We ran r2SCAN+U on Cu3V2F12·12H2O in P-1, no. 2 and found that its effective DOS Nv (T = 300 K) is 7e+20 cm⁻³, its energy separation to the next valence band of the same spin is 0.17 eV and its ΔE to VB top of opposite spin is 1.59 eV.

When Sr2RhPuO6 in P21/c is calculated with r2SCAN, the effective DOS Nv (T = 300 K) is 9.8e+19 cm⁻³, the energy separation to the next valence band of the same spin is 0.00 eV and the ΔE to VB top of opposite spin is 0.20 eV.

When GdLa7O12 in I2_12_12_1, no. 24 is calculated with r2SCAN, the effective DOS Nv (T = 300 K) is 4.6e+20 cm⁻³, the energy separation to the next valence band of the same spin is 0.00 eV and the ΔE to VB top of opposite spin is 0.02 eV.

We ran r2SCAN+U on UTlRb2Cl8 in P2/m, no. 10 and found that its effective DOS Nv (T = 300 K) is 2.1e+20 cm⁻³, its energy separation to the next valence band of the same spin is 0.57 eV and its ΔE to VB top of opposite spin is 0.00 eV.

We ran r2SCAN+rVV10 on YCl2 in R3m and found that its effective DOS Nv (T = 300 K) is 6e+18 cm⁻³.

When BN in Fmm2, no. 42 is calculated with r2SCAN+rVV10, the effective DOS Nv (T = 300 K) is 5.3e+19 cm⁻³.

When AmCsI3 in Cmcm, no. 63 is calculated with r2SCAN+rVV10, the effective DOS Nv (T = 300 K) is 3.1e+20 cm⁻³, the energy separation to the next valence band of the same spin is 0.00 eV and the ΔE to VB top of opposite spin is 2.76 eV.

We ran r2SCAN+U on PbCo3C4O12 in R32, no. 155 and found that its effective DOS Nv (T = 300 K) is 1.3e+20 cm⁻³, its energy separation to the next valence band of the same spin is 0.10 eV and its ΔE to VB top of opposite spin is 0.11 eV.

We ran r2SCAN+U on VCa2SrF8 in P2/m, no. 10 and found that its effective DOS Nv (T = 300 K) is 5.4e+20 cm⁻³ and its energy separation to the next valence band of the same spin is 0.50 eV.

When Ca4EuO10B3 in Cm, no. 8 is calculated with r2SCAN, the effective DOS Nv (T = 300 K) is 3.8e+20 cm⁻³, the energy separation to the next valence band of the same spin is 0.30 eV and the ΔE to VB top of opposite spin is 0.52 eV.

When Ba2CrO4 in Pnma is calculated with r2SCAN+U, the effective DOS Nv (T = 300 K) is 3.9e+20 cm⁻³, the energy separation to the next valence band of the same spin is 0.00 eV and the ΔE to VB top of opposite spin is 0.06 eV.

We ran r2SCAN on NaO2 in Pbca, no. 61 and found that its effective DOS Nv (T = 300 K) is 2.9e+20 cm⁻³, its energy separation to the next valence band of the same spin is 0.00 eV and its ΔE to VB top of opposite spin is 0.47 eV.

We ran r2SCAN on ScCm(BO3)2 in R-3, no. 148 and found that its effective DOS Nv (T = 300 K) is 9.8e+19 cm⁻³, its energy separation to the next valence band of the same spin is 0.30 eV and its ΔE to VB top of opposite spin is 0.91 eV.

We ran r2SCAN+U on FeCo2O4 in Imma, no. 74 and found that its effective DOS Nv (T = 300 K) is 4.3e+19 cm⁻³, its energy separation to the next valence band of the same spin is 0.38 eV and its ΔE to VB top of opposite spin is 0.95 eV.

When MnRbHP3O10 in C2/c, no. 15 is calculated with r2SCAN+U, the effective DOS Nv (T = 300 K) is 1.5e+20 cm⁻³, the energy separation to the next valence band of the same spin is 0.11 eV and the ΔE to VB top of opposite spin is 0.96 eV.

We ran r2SCAN+rVV10 on PuTlRbCl6 in P-31c, no. 163 and found that its effective DOS Nv (T = 300 K) is 4.2e+20 cm⁻³, its energy separation to the next valence band of the same spin is 0.00 eV and its ΔE to VB top of opposite spin is 0.18 eV.

We ran r2SCAN+rVV10 on Np2AcRb3S6 in C2/m, no. 12 and found that its effective DOS Nv (T = 300 K) is 7.1e+19 cm⁻³, its energy separation to the next valence band of the same spin is 0.00 eV and its ΔE to VB top of opposite spin is 2.12 eV.

When VOF in Pmn2_1, no. 31 is calculated with r2SCAN+U, the effective DOS Nv (T = 300 K) is 4.3e+19 cm⁻³, the energy separation to the next valence band of the same spin is 0.24 eV and the ΔE to VB top of opposite spin is 2.51 eV.

When SnMnGeO6 in P4_2nm, no. 102 is calculated with r2SCAN+U, the effective DOS Nv (T = 300 K) is 2.4e+19 cm⁻³, the energy separation to the next valence band of the same spin is 0.39 eV and the ΔE to VB top of opposite spin is 0.11 eV.

We ran r2SCAN on Lu3GdS6 in P2_1/m, no. 11 and found that its effective DOS Nv (T = 300 K) is 2.2e+19 cm⁻³, its energy separation to the next valence band of the same spin is 0.32 eV and its ΔE to VB top of opposite spin is 0.01 eV.

When MnNbP2O8 in P2_1/m, no. 11 is calculated with r2SCAN+U, the effective DOS Nv (T = 300 K) is 4.4e+20 cm⁻³, the energy separation to the next valence band of the same spin is 0.00 eV and the ΔE to VB top of opposite spin is 1.42 eV.

When Zn3NpAs3 in R-3, no. 148 is calculated with r2SCAN, the effective DOS Nv (T = 300 K) is 8.7e+18 cm⁻³, the energy separation to the next valence band of the same spin is 0.06 eV and the ΔE to VB top of opposite spin is 0.68 eV.

When K4O12Cl in Im-3, no. 204 is calculated with r2SCAN, the effective DOS Nv (T = 300 K) is 2.6e+20 cm⁻³, the energy separation to the next valence band of the same spin is 0.00 eV and the ΔE to VB top of opposite spin is 0.01 eV.

We ran r2SCAN on Eu2Ba3Si2N6 in C2/c, no. 15 and found that its effective DOS Nv (T = 300 K) is 2.5e+20 cm⁻³, its energy separation to the next valence band of the same spin is 0.00 eV and its ΔE to VB top of opposite spin is 1.78 eV.